{"compound": "V6ZnGa", "space_group": "Amm2", "method": "DFT-r2SCAN", "elastic constant C11 [GPa]": 301, "elastic constant C12 [GPa]": 122, "elastic constant C13 [GPa]": 70.2, "elastic constant C22 [GPa]": 219, "elastic constant C23 [GPa]": 95.7, "elastic constant C33 [GPa]": 276}
{"compound": "MgInBi2", "space_group": "P4/mmm", "method": "r2SCAN+rVV10", "shear modulus μ [GPa]": 6.8, "Young modulus [GPa]": 19.3, "Poisson's ratio σ": 0.43, "density ρ [g/cm3]": 8.31, "B [GPa]": 42.5, "universal elastic anisotropy index": 3.3}
{"compound": "vanadium dioxide (VO2)", "space_group": "I4/m", "system": "at T = 600 K", "method": "r2SCAN+U", "grain-interior phonon thermal conductivity parallel to a at 100 nm grain size [W/(m·K)]": 2.7, "b-axis lattice thermal conductivity of a single 100 nm grain [W/(m·K)]": 2.7, "intragrain lattice thermal conductivity along c for a grain size of 100 nm [W/(m·K)]": 7.0}
{"compound": "HfTi2Cu3", "space_group": "P-3m1", "method": "DFT-PBEsol", "net magnetic moment μ [μ_B/atom]": 0.39}
{"compound": "Th2HTe3", "space_group": "Ibam", "method": "DFT-r2SCAN", "remark": "the magnetic order is undecided", "net magnetic moment μ [μ_B/atom]": 0.17}
{"compound": "ScMg2Rh4In", "space_group": "P4/mmm", "method": "DFT-r2SCAN", "bulk elastic modulus [GPa]": 147}
{"compound": "C8H5N4NaO4", "space_group": "P-1", "system": "holes in the valence band", "method": "r2SCAN + spin-orbit coupling", "remark": "The holes are so heavy that they may hop rather than move in bands, which the calculation assumes", "Seebeck coefficient at 900 K and a carrier concentration of 1e+18 cm⁻³ [μV K⁻¹]": 795, "Seebeck coefficient at 900 K and a carrier concentration of 1e+19 cm⁻³ [μV K⁻¹]": 599, "Seebeck coefficient at 900 K and a carrier concentration of 1e+20 cm⁻³ [μV K⁻¹]": 400, "Seebeck coefficient at 900 K and a carrier concentration of 1e+21 cm⁻³ [μV K⁻¹]": 192}
{"compound": "SrMgAsO4F", "space_group": "C2/c", "system": "temperature: 300", "method": "Boltzmann equation in PET-MAD, on a structure that the potential relaxed and DFT didn't", "off-diagonal fraction κOD/κL at room temperature (phonon Boltzmann transport, MLFF) [%]": 13.81, "four-phonon scattering fraction for heat-carrying phonons at room temperature (BTE, MLIP) [%]": 10.4, "cutoff MFP giving half of the total lattice thermal conductivity at room temperature by the BTE with a machine-learned force field [nm]": 8.4, "lattice thermal conductivity along the a axis at room temperature from the Boltzmann transport equation with a machine learning interatomic potential [W/(m·K)]": 3.19, "lattice contribution to the thermal conductivity along b at room temperature (Boltzmann transport, ML interatomic potential) [W/(m·K)]": 2.60, "lattice thermal conductivity along the c axis at room temperature (BTE, MLIP) [W/(m·K)]": 2.83}
{"compound": "MgZnTe2", "space_group": "I-42d", "method": "DFT-r2SCAN", "Fröhlich α for holes": 0.82, "electron Fröhlich coupling constant": 0.40}
{"compound": "Ho5Ni2Bi", "space_group": "I4/mcm", "method": "DFT-r2SCAN", "reflectance (λ = 450 nm) [%]": 42, "reflectance (λ = 550 nm) [%]": 50, "reflectance (λ = 633 nm) [%]": 53, "reflectance (λ = 650 nm) [%]": 53}
{"compound": "RbLaO2", "space_group": "R-3m", "system": "negative charge carriers (e⁻)", "method": "HSE06 + spin-orbit coupling", "Seebeck coefficient at room temperature and a carrier concentration of 1e+18 cm⁻³ [μV K⁻¹]": -541, "Seebeck coefficient at room temperature and a carrier concentration of 1e+19 cm⁻³ [μV K⁻¹]": -344, "Seebeck coefficient at room temperature and a carrier concentration of 1e+20 cm⁻³ [μV K⁻¹]": -160, "Seebeck coefficient at room temperature and a carrier concentration of 1e+21 cm⁻³ [μV K⁻¹]": -45}
{"compound": "double perovskite barium holmium niobate", "method": "r2SCAN0", "V/N [Å³/atom]": 14.8}
{"compound": "Cs2LiVO4", "space_group": "Cmc21", "method": "DFT-r2SCAN", "frequency of the highest polar LO mode [cm-1]": 887}
{"compound": "RhSeF", "space_group": "P3m1", "system": "holes", "method": "r2SCAN + spin-orbit coupling", "remark": "The undoped crystal's own electrons and holes change the coefficient by 10 μV/K or more up to 10¹⁸ per cm³ at 900 K, and the second set's often at heavier doping and lower temperature too. Those values hang on the gap, and on giving electrons and holes the same relaxation time. r2SCAN usually makes a gap too narrow. HSE06 gives these bands a gap of 1.67 eV", "Seebeck coefficient at 600 K and a carrier concentration of 1e+18 cm⁻³ [μV K⁻¹]": 582, "Seebeck coefficient at 600 K and a carrier concentration of 1e+19 cm⁻³ [μV K⁻¹]": 385, "Seebeck coefficient at 600 K and a carrier concentration of 1e+20 cm⁻³ [μV K⁻¹]": 198, "Seebeck coefficient at 600 K and a carrier concentration of 1e+21 cm⁻³ [μV K⁻¹]": 75}
{"compound": "SrCa2Se3", "space_group": "P-3m1", "method": "DFT-PBEsol", "mh* (harmonic average over directions) [m_0]": 0.382, "shear modulus (VRH average) [GPa]": 32.36, "aggregate Young's modulus Y (VRH) [GPa]": 79.72, "C11 [GPa]": 89.79, "C12 [GPa]": 25.59}
{"compound": "CoPd5Pt6", "space_group": "Immm", "method": "DFT-r2SCAN", "V/N [Å³/atom]": 14.9}
{"compound": "lithium tetrafluoroaluminate (LiAlF4)", "space_group": "C2/c", "method": "DFT-r2SCAN", "hull distance [meV/atom]": 13, "E_coh [eV/atom]": 5.09, "density ρ [g/cm3]": 2.59}
{"compound": "Hf2FeB2", "space_group": "Cmmm", "method": "DFT-r2SCAN", "magnitude of the Fe spin magnetic moment with spin-orbit coupling [Bohr magnetons]": 1.57}
{"compound": "InAlGa2PSb3", "space_group": "Cm", "method": "OFR2", "formation energy from the elements [eV/atom]": -0.21}
{"compound": "Cd2Hg4Se3Te3", "space_group": "Cm", "system": "In_Hg (next to 2 Se and 2 Te), 1-in-12 replacement", "method": "DFT-HSE06", "computed largest Eg near the Fermi energy [eV]": 0.229, "computed energy gap between occupied and unoccupied states [eV]": 0.000}
{"compound": "CsTiVF6", "space_group": "Imma", "method": "DFT-HSE06", "computed Eg^dir [eV]": 1.77}
{"compound": "Hg2GeSiP4", "space_group": "I-4", "method": "DFT-r2SCAN", "powder SHG coefficient [pm/V]": 158, "largest nonlinear optical coefficient d with fundamental and second harmonic polarised in the same direction [pm/V]": 216, "Miller δ [pm/V]": 0.090}
{"compound": "PdTe4", "space_group": "Pmna", "method": "r2SCAN, from the optical spectrum", "intraband plasma energy ħω_p [eV]": 2.98}
{"compound": "BaTeF6", "space_group": "Fdd2", "system": "holes in the valence band", "method": "r2SCAN + spin-orbit coupling", "remark": "The holes are so heavy that they may hop rather than move in bands, which the calculation assumes", "Seebeck coefficient at room temperature and a carrier concentration of 1e+18 cm⁻³ [μV K⁻¹]": 768, "Seebeck coefficient at room temperature and a carrier concentration of 1e+19 cm⁻³ [μV K⁻¹]": 570, "Seebeck coefficient at room temperature and a carrier concentration of 1e+20 cm⁻³ [μV K⁻¹]": 371, "Seebeck coefficient at room temperature and a carrier concentration of 1e+21 cm⁻³ [μV K⁻¹]": 171}